Calculated properties

According to DFT-r2SCAN, Ca2Pd2CuGe3 in Amm2 has a net magnetisation of 0.00 μB per formula unit.